At the DFT-r2SCAN level, cubic InNiSb (F-43m) shows a mean atomic volume of 20.0 Å^3/atom. At the HSE06+SOC level, holes in BaSr2Hf2O7 (I4/mmm) shows a thermoelectric power at 600 K and a carrier density of 1e+18 cm⁻³ of 737 uV/K, a thermoelectric power at 600 K and a carrier density of 1e+19 cm⁻³ of 539 uV/K, a thermoelectric power at 600 K and a carrier density of 1e+20 cm⁻³ of 344 uV/K and a thermoelectric power at 600 K and a carrier density of 1e+21 cm⁻³ of 175 uV/K. At the PET-OMat-S (machine-learned potential) level, rhombohedral NaIn4I5 (R-3m) (+2.4% (0001) biaxial strain) shows a strain energy of 1.797 meV/atom and a half-trace of the in-plane stress tensor (compression negative) of 0.275 GPa. According to r2SCAN+U, triclinic SrVO3 (P-1) has a bulk/shear modulus ratio of 2.23, a vl of 5.07 km/s, a transverse sound velocity of 2.69 km/s, an average sound velocity of 3.00 km/s, a ΘD of 367 K and an amorphous limit of the lattice thermal conductivity of 0.98 W m⁻¹ K⁻¹. At the LDA (VWN) level, InSeBr (P3m1) shows a calculated band gap of 1.44 eV. According to r2SCAN and HSE06, SrAgF5 (C2/c) has a frequency ω of the strongest infrared-active mode of 475 cm⁻¹, an IR intensity of the most intense mode of 662 km/mol, a combined IR intensity of all vibrational modes of 2190 km/mol and a maximum polar-mode LO frequency ωLO of 579 cm⁻¹. According to DFT-HSE06, a Li_Sr center in monoclinic Sr2Sb2O2Se3 (C2/m) (remark: By its imaginary polar vibration the perfect crystal would distort at 0 K, and these numbers are for the undistorted form) has a trap level Et − Ev (0/−1) of 0.00 eV and a trap depth Ec − Et (0/−1) of 1.16 eV. According to r2SCAN with HSE06 band edges, a N_Si center in orthorhombic Ca2Si (at the chemical potential limit most favorable to the defect) has an E_form at the VBM (q = +1) of 1.11 eV, an E_form at the VBM (q = 0) of 1.29 eV and an E_form at the VBM (q = -2) of 3.52 eV.